{"formula": "m-GaTe", "case": "tellurium-site bromine (BrTe), crystallographic site 4i, (x, y, z) = (0.04, 0, 0.33)", "xc": "r2SCAN+rVV10 with HSE06 band edges", "(−/+) defect level above the top of the valence band [eV]": 1.04, "(−/+) defect level below the bottom of the conduction band [eV]": 0.64}
{"formula": "Ba3Sr3Zn2CdIn3", "sg": "Imm2", "xc": "r2SCAN+D3(BJ)", "average DOS within approximately ±0.4 eV of the Fermi level [states/eV per atom]": 0.691}
{"formula": "Fe (111) [Im-3m] on BaTe (100) [Fm-3m]", "xc": "r2SCAN+rVV10", "shortest film–substrate distance [Å]": 2.74, "interfacial dipole shift [eV]": 1.17}
{"formula": "CaCd2Sb2 (calcium cadmium antimonide)", "sg": "P-3m1", "xc": "r2SCAN+rVV10 and r2SCAN", "effective longitudinal optical phonon frequency [meV]": 22}
{"formula": "K2AgAuTe2 (potassium silver gold telluride)", "sg": "P-6m2", "xc": "r2SCAN+rVV10", "rms displacement of K along c at 298 K [Å]": 0.134, "r.m.s. amplitude of thermal vibration of K transverse to the c-axis at T = 298 K [Å]": 0.150, "rms displacement of Ag along c at 298 K [Å]": 0.175, "r.m.s. amplitude of thermal vibration of Ag transverse to the c-axis at T = 298 K [Å]": 0.125, "rms displacement of Au along c at 298 K [Å]": 0.146, "r.m.s. amplitude of thermal vibration of Au transverse to the c-axis at T = 298 K [Å]": 0.130}
{"formula": "FrY2CuS4", "sg": "Cmcm", "xc": "r2SCAN meta-GGA", "Cu quadrupolar coupling constant CQ (absolute value) [MHz]": 18.0, "highest Cu NQR frequency [MHz]": 9.12}
{"formula": "K2CdI2Br2", "sg": "Ama2", "xc": "r2SCAN+rVV10 shifted to the HSE06 gap", "direct optical absorption onset E_onset at 1 μm⁻¹ [eV]": 4.29, "computed excess of the optical onset over the energy gap [eV]": 0.03, "direct optical absorption onset E_onset at 10 μm⁻¹ [eV]": 4.67, "α_direct at λ = 589 nm [per μm]": 0.00, "ideal PCE at 0.5 μm absorber thickness (direct transitions only) [%]": 0.0}
{"formula": "melt-quenched amorphous (In2O3)0.562(SnO2)0.438", "xc": "r2SCAN+rVV10", "remark": "a learned potential made the glass", "dens. [g/cm³]": 6.83}
{"formula": "La3NSe3", "sg": "C2/m", "xc": "r2SCAN+rVV10", "computed direct band gap [eV]": 1.88}
{"formula": "C22H24S2", "sg": "P-1", "case": "1.5 GPa", "xc": "HSE06+D3", "maximum first-shell bond length around sulfur [Å]": 1.733, "relative volume variation [%]": -9.820}
{"formula": "AuSn3Sb2 (gold tin antimonide)", "sg": "Immm", "xc": "r2SCAN+rVV10", "average volume per atom [Å³/atom]": 25.7}
{"formula": "Tl2HgUI6 (thallium mercury uranium iodide)", "sg": "P1", "xc": "r2SCAN+U", "total magnetic moment per atom [μ_B/atom]": 0.20}